First-principles data

monoclinic C5Hf6N (C2/m), anion: N
functional: DFT (r2SCAN)
ΔE_hydrolysis (to NH3): -1.63 eV per H₂O